Calculated properties

Task: estimate the r2SCAN+rVV10 result for rhombohedral CsLaIn2Br6 in R3.
Answer: magnitude of the La quadrupole coupling constant 4.25 MHz and highest nuclear quadrupole resonance frequency of lanthanum 0.912 MHz

Q: What does r2SCAN give for tetragonal SrCoIn5 in P4/mmm?
A: The magnitude of the Co quadrupole coupling constant is 0.768 MHz and the highest nuclear quadrupole resonance frequency of cobalt is 0.164 MHz.

Task: estimate the r2SCAN+rVV10 result for triclinic C32H36N2O4S2 in P-1.
Answer: magnitude of the S quadrupole coupling constant 26.0 MHz and highest nuclear quadrupole resonance frequency of sulfur 13.6 MHz

Q: What does r2SCAN give for tetragonal TiV2Ru5B2 in P4/mbm?
A: The magnitude of the V quadrupole coupling constant is 2.36 MHz, the highest nuclear quadrupole resonance frequency of vanadium is 0.496 MHz, the principal component of the electric field gradient at the boron site is 0.13 ×10²¹ V/m², the asymmetry parameter η of the B EFG tensor is 0.74, the magnitude of the B quadrupole coupling constant is 0.124 MHz and the highest nuclear quadrupole resonance frequency of boron is 0.067 MHz.

Q: What does r2SCAN give for tetragonal LiTl3O4 in I-42m?
A: The magnitude of the O quadrupole coupling constant is 5.47 MHz and the highest nuclear quadrupole resonance frequency of oxygen is 1.48 MHz.

Task: estimate the r2SCAN+rVV10 result for tetragonal BaGaSbF in P4/nmm.
Answer: magnitude of the Ga quadrupole coupling constant 8.05 MHz, highest nuclear quadrupole resonance frequency of gallium 4.02 MHz, principal component of the electric field gradient at the antimony site -15.6 ×10²¹ V/m², asymmetry parameter η of the Sb EFG tensor 0.00, magnitude of the Sb quadrupole coupling constant 205 MHz and highest nuclear quadrupole resonance frequency of antimony 61.5 MHz

Task: estimate the r2SCAN result for hexagonal Ni2TaGa in P63/mmc.
Answer: magnitude of the Ta quadrupole coupling constant 1705 MHz, highest nuclear quadrupole resonance frequency of tantalum 365 MHz, principal component of the electric field gradient at the gallium site 11.5 ×10²¹ V/m², asymmetry parameter η of the Ga EFG tensor 0.00, magnitude of the Ga quadrupole coupling constant 47.5 MHz and highest nuclear quadrupole resonance frequency of gallium 23.8 MHz

Q: What does r2SCAN give for tetragonal La2InSn9 in P4/mmm?
A: The magnitude of the In quadrupole coupling constant is 29.9 MHz and the highest nuclear quadrupole resonance frequency of indium is 4.99 MHz.

Task: estimate the r2SCAN result for tetragonal La5CoIn in P4/mmm.
Answer: magnitude of the In quadrupole coupling constant 15.7 MHz and highest nuclear quadrupole resonance frequency of indium 2.62 MHz

Task: estimate the r2SCAN+U result for monoclinic KCaCrO4 in P21/m.
Answer: magnitude of the Ca quadrupole coupling constant 1.93 MHz, highest nuclear quadrupole resonance frequency of calcium 0.399 MHz, principal component of the electric field gradient at the chromium site 7.14 ×10²¹ V/m², asymmetry parameter η of the Cr EFG tensor 0.19, magnitude of the Cr quadrupole coupling constant 25.9 MHz and highest nuclear quadrupole resonance frequency of chromium 13.0 MHz

Task: estimate the r2SCAN+rVV10 result for K2Ba3Cu2Sb2S10 in C2/m.
Answer: magnitude of the Cu quadrupole coupling constant 13.0 MHz, highest nuclear quadrupole resonance frequency of copper 7.07 MHz, principal component of the electric field gradient at the antimony site -26.8 ×10²¹ V/m², asymmetry parameter η of the Sb EFG tensor 0.07, magnitude of the Sb quadrupole coupling constant 352 MHz and highest nuclear quadrupole resonance frequency of antimony 105 MHz

Q: What does r2SCAN give for monoclinic CaLaRhGe2 in C2/m?
A: The magnitude of the La quadrupole coupling constant is 34.6 MHz, the highest nuclear quadrupole resonance frequency of lanthanum is 7.11 MHz, the principal component of the electric field gradient at the rhodium site is 14.5 ×10²¹ V/m² and the asymmetry parameter η of the Rh EFG tensor is 0.23.

Task: estimate the r2SCAN result for hexagonal Sr2Pd3Zn in P63/mmc.
Answer: magnitude of the Pd quadrupole coupling constant 176 MHz, highest nuclear quadrupole resonance frequency of palladium 51.5 MHz, principal component of the electric field gradient at the zinc site -5.77 ×10²¹ V/m², asymmetry parameter η of the Zn EFG tensor 0.00, magnitude of the Zn quadrupole coupling constant 17.0 MHz and highest nuclear quadrupole resonance frequency of zinc 5.11 MHz

Q: What does r2SCAN give for triclinic BaNiUS4 in P-1?
A: The magnitude of the Ni quadrupole coupling constant is 21.9 MHz and the highest nuclear quadrupole resonance frequency of nickel is 11.8 MHz.

Q: What does r2SCAN give for orthorhombic TaCuSi in Imma?
A: The magnitude of the Cu quadrupole coupling constant is 29.5 MHz, the highest nuclear quadrupole resonance frequency of copper is 15.1 MHz, the principal component of the electric field gradient at the silicon site is 2.35 ×10²¹ V/m² and the asymmetry parameter η of the Si EFG tensor is 0.11.

Q: What does r2SCAN give for monoclinic MgGaAlGe in Pm?
A: The magnitude of the Ga quadrupole coupling constant is 30.1 MHz, the highest nuclear quadrupole resonance frequency of gallium is 15.5 MHz, the principal component of the electric field gradient at the aluminum site is -1.09 ×10²¹ V/m², the asymmetry parameter η of the Al EFG tensor is 0.08, the magnitude of the Al quadrupole coupling constant is 3.86 MHz and the highest nuclear quadrupole resonance frequency of aluminum is 1.16 MHz.

Q: What does r2SCAN+rVV10 give for orthorhombic KCuCm2Se4 in Cmcm?
A: The magnitude of the Cu quadrupole coupling constant is 11.6 MHz and the highest nuclear quadrupole resonance frequency of copper is 6.54 MHz.

Task: estimate the r2SCAN result for orthorhombic CaLaZn4 in Imm2.
Answer: magnitude of the La quadrupole coupling constant 37.4 MHz and highest nuclear quadrupole resonance frequency of lanthanum 7.68 MHz

Q: What does r2SCAN give for tetragonal ordered In0.5Al0.5F2 in P4/mmm?
A: The magnitude of the Al quadrupole coupling constant is 7.55 MHz and the highest nuclear quadrupole resonance frequency of aluminum is 2.26 MHz.

Task: estimate the r2SCAN+rVV10 result for triclinic GeVSe3 in P-1.
Answer: magnitude of the V quadrupole coupling constant 7.01 MHz and highest nuclear quadrupole resonance frequency of vanadium 1.49 MHz

Q: What does r2SCAN give for monoclinic V2Pd8Ga in C2/m?
A: The magnitude of the Ga quadrupole coupling constant is 14.5 MHz and the highest nuclear quadrupole resonance frequency of gallium is 7.56 MHz.

Q: What does r2SCAN+U+rVV10 give for triclinic TlPbTiBr6 in P1?
A: The magnitude of the Ti quadrupole coupling constant is 42.2 MHz and the highest nuclear quadrupole resonance frequency of titanium is 8.99 MHz.

Task: estimate the r2SCAN result for tetragonal Mg2MoIr5B2 in P4/mbm.
Answer: magnitude of the Mo quadrupole coupling constant 4.95 MHz, highest nuclear quadrupole resonance frequency of molybdenum 1.49 MHz, principal component of the electric field gradient at the boron site 0.22 ×10²¹ V/m² and highest nuclear quadrupole resonance frequency of boron 0.111 MHz

Task: estimate the r2SCAN+rVV10 result for monoclinic CsPdNpTe3 in P21/m.
Answer: magnitude of the Pd quadrupole coupling constant 169 MHz and highest nuclear quadrupole resonance frequency of palladium 45.4 MHz

Q: What does r2SCAN give for SrCaCu in Immm?
A: The magnitude of the Ca quadrupole coupling constant is 1.11 MHz, the highest nuclear quadrupole resonance frequency of calcium is 0.235 MHz, the principal component of the electric field gradient at the copper site is 2.86 ×10²¹ V/m², the asymmetry parameter η of the Cu EFG tensor is 0.56, the magnitude of the Cu quadrupole coupling constant is 15.2 MHz and the highest nuclear quadrupole resonance frequency of copper is 7.99 MHz.

Task: estimate the r2SCAN result for tetragonal ordered Hf3In0.5Ga0.5 in P4/mmm.
Answer: magnitude of the Ga quadrupole coupling constant 2.46 MHz and highest nuclear quadrupole resonance frequency of gallium 1.23 MHz

Task: estimate the r2SCAN+rVV10 result for trigonal TlInZrBr6 in P-31c.
Answer: magnitude of the Br quadrupole coupling constant 89.5 MHz and highest nuclear quadrupole resonance frequency of bromine 51.4 MHz

Task: estimate the r2SCAN result for BaPuN2 in P63/mmc.
Answer: magnitude of the N quadrupole coupling constant 0.663 MHz and highest nuclear quadrupole resonance frequency of nitrogen 0.497 MHz

Task: estimate the r2SCAN result for tetragonal TaRu2Pd in P4/mmm.
Answer: magnitude of the Ru quadrupole coupling constant 12.0 MHz, highest nuclear quadrupole resonance frequency of ruthenium 3.31 MHz, principal component of the electric field gradient at the palladium site -1.52 ×10²¹ V/m², asymmetry parameter η of the Pd EFG tensor 0.00, magnitude of the Pd quadrupole coupling constant 24.3 MHz and highest nuclear quadrupole resonance frequency of palladium 7.29 MHz

Task: estimate the r2SCAN result for hexagonal SrLaPd4In2 in P-6m2.
Answer: magnitude of the La quadrupole coupling constant 37.1 MHz, highest nuclear quadrupole resonance frequency of lanthanum 7.94 MHz, principal component of the electric field gradient at the indium site 19.5 ×10²¹ V/m², asymmetry parameter η of the In EFG tensor 0.00, magnitude of the In quadrupole coupling constant 364 MHz and highest nuclear quadrupole resonance frequency of indium 60.6 MHz

Q: What does r2SCAN give for tetragonal LaTcSiN in P4/nmm?
A: The magnitude of the Tc quadrupole coupling constant is 22.4 MHz, the highest nuclear quadrupole resonance frequency of technetium is 3.73 MHz, the principal component of the electric field gradient at the silicon site is -0.49 ×10²¹ V/m², the asymmetry parameter η of the Si EFG tensor is 0.00, the principal component of the electric field gradient at the nitrogen site is -0.18 ×10²¹ V/m² and the asymmetry parameter η of the N EFG tensor is 0.00.

Q: What does r2SCAN give for ScNiAl3 in P21/m?
A: The magnitude of the Ni quadrupole coupling constant is 10.3 MHz and the highest nuclear quadrupole resonance frequency of nickel is 5.18 MHz.